{"compound": "Ga2In2TeSe5", "space_group": "Cm", "method": "rVV10", "unit cell volume [Å³]": 559.0, "number of atoms in the cell": 20}
{"compound": "CuPt3", "space_group": "P4/mmm", "method": "hybrid DFT (HSE06)", "unit cell volume (4 atoms) [Å³]": 57.46, "volume per atom [Å³]": 14.37}
{"compound": "In4NiYb", "space_group": "Cmcm", "method": "DFT (r2SCAN)", "unit cell volume [Å³]": 525.8, "number of atoms in the cell": 24}
{"compound": "Sc2Au3Cu", "space_group": "P4mm", "method": "DFT (PBEsol)", "unit cell volume (6 atoms) [Å³]": 102.5}
{"compound": "CrTiZrN3", "space_group": "Imm2", "method": "MACE-MPA-0 (machine-learned potential)", "unit cell volume (Z = 2) [Å³]": 122.3}
{"compound": "Be3Nb2Si", "space_group": "Fmmm", "method": "LAK", "unit cell volume (Z = 8) [Å³]": 595.7}
{"compound": "ZrAl2BaO6", "space_group": "P4/mmm", "method": "DFT (PBE)", "unit cell volume [Å³]": 108.1, "number of atoms in the cell": 10, "volume per atom [Å³]": 10.81}
{"compound": "GaPtCa", "space_group": "P-62m", "method": "DFT (r2SCAN)", "unit cell volume [Å³]": 177.1, "number of atoms in the cell": 9}
{"compound": "NaSbO4H2", "space_group": "Fdd2", "method": "r2SCAN+rVV10", "unit cell volume (64 atoms) [Å³]": 602.2, "volume per atom [Å³]": 9.410}
{"compound": "BaAgSeF", "space_group": "P4/nmm", "method": "DFT (r2SCAN)", "unit cell volume (Z = 2) [Å³]": 179.9, "volume per atom [Å³]": 22.49}
{"compound": "GeSc4Te7", "space_group": "P-3m1", "method": "rev-vdW-DF2", "unit cell volume [Å³]": 350.7, "number of atoms in the cell": 12}
{"compound": "NiBiO3", "space_group": "P-1", "method": "r2SCAN+U+rVV10", "unit cell volume (20 atoms) [Å³]": 232.8}
{"compound": "SnPtBa6O2", "space_group": "P4/mmm", "method": "SevenNet-0 (machine-learned potential)", "unit cell volume [Å³]": 329.8, "number of formula units Z": 1}
{"compound": "Al6As5P", "space_group": "Cm", "method": "GFN1-xTB (tight binding)", "unit cell volume [Å³]": 518.0, "number of formula units Z": 2}
{"compound": "BiYTe3", "space_group": "R-3m", "method": "r2SCAN+rVV10", "unit cell volume (hexagonal axes) [Å³]": 1049, "number of formula units Z": 6}
{"compound": "Cu6La5", "space_group": "Cmmm", "method": "DFT (r2SCAN)", "unit cell volume [Å³]": 525.1, "number of formula units Z": 2}